Simulation summary

HSE06+SOC gives electrons in RhPS4 (space group P-1) a Seebeck coefficient S at T = 900 K and doping concentration 1e+18 cm⁻³ of -741 μV K⁻¹, a Seebeck coefficient S at T = 900 K and doping concentration 1e+19 cm⁻³ of -542 μV K⁻¹, a Seebeck coefficient S at T = 900 K and doping concentration 1e+20 cm⁻³ of -346 μV K⁻¹ and a Seebeck coefficient S at T = 900 K and doping concentration 1e+21 cm⁻³ of -163 μV K⁻¹.

DFT (r2SCAN) gives B-tantalum pentoxide a square root of the per-axis mean-square displacement (MSD) of Ta at 0 K of 0.027 angstrom and a square root of the per-axis mean-square displacement (MSD) of O at 0 K of 0.054 angstrom.

PET-MAD-S 1.6 (machine-learned potential) gives HgInAlTe4 (space group I-4) a min. optical phonon freq. at Γ (imag. as negative) of 40.55 1/cm.

r²SCAN+rVV10 predicts that C2H6N4NaO4P (space group C2/c) has a principal EFG component Vzz at the Na site of -0.84 ×10²¹ V/m², a ηQ(Na) of 0.56, a Na quadrupolar coupling constant CQ (absolute value) of 2.10 MHz, a highest NQR transition frequency for Na of 1.10 MHz, a principal EFG component Vzz at the C site of 2.92 ×10²¹ V/m² and a ηQ(C) of 0.27.

rVV10 gives a sheet of Bi3SbGa2Te9 (space group Cm) (thickness 1 layer) a cleaving energy of 0.40 J m-2.

hybrid DFT (HSE06) gives Ag2Rh5 (space group I4/mmm) a V/N of 14.6 Å3/atom.

DFT (PBEsol) gives a neutral Mo-on-Hf antisite (8-fold site) in Hf5Mo5Ge6 (space group P321) (32-atom cell) an electronic DOS in a window of about ±0.4 eV centered on the Fermi energy of 0.690 states/eV per atom.

PBEsol+DMFT predicts that PbPdPt2O6 (space group Cmmm) has a max. long-lived d moment (PM state) of 0.080 Bohr magnetons, a largest instantaneous d-shell moment m_inst of 0.865 Bohr magnetons and a quasiparticle mass enhancement of 1.040.

DD-RSH-CAM gives Br_Se in orthorhombic silicon diselenide an E_ZPL (hole capture, initial charge 0) of 2.00 eV, a dFC (hole capture, initial charge state 0) of 1.12 eV, a mean phonon energy ħω for hole capture at q = 0 of 21 meV, a lower bound on the HR factor for hole capture at charge 0 of 54.3, a classical activation barrier to radiationless hole capture at a centre of charge 0 of 0.17 eV and a peak photon energy emitted if hole capture by the 0 charge state is radiative of 0.87 eV.

DFT (LDA) predicts that RbAlS2 (space group Ama2) (remark: doubtful) has a hole eff. mass (directional harmonic avg.) of 1.897 m0.

DFT (r2SCAN) gives Y2NiGe3 (space group P6/mmm) a stiffness matrix element C11 of 223 GPa, a stiffness matrix element C12 of 79.9 GPa, a stiffness matrix element C13 of 39.6 GPa, a stiffness matrix element C33 of 150 GPa and a stiffness matrix element C44 of 56.6 GPa.

DFT (r2SCAN) gives D022 NbPd3 (space group I4/mmm) a maximum phonon energy of 28 meV.

r²SCAN+SOC gives Cs3Rb2NaAs2 (space group P3m1) a valence-band spin splitting of 62 meV and a spin splitting of the conduction band of 0.00 meV.

LAK predicts that HgSnN2 (space group I-42d) has a V/N of 16.9 Å3/atom.

r²SCAN+rVV10 predicts that ZnIn22SnO32 (space group R3m) has a calculated density of 6.89 g/cc, a cohesive energy (E_coh) of 4.45 eV per atom and a Fermi-level density of states of 0.04 per eV per atom.

r²SCAN+rVV10 predicts that a (100)-oriented C4N4S3 surface (space group Pbcn) has a γ_surf of 0.14 J m-2.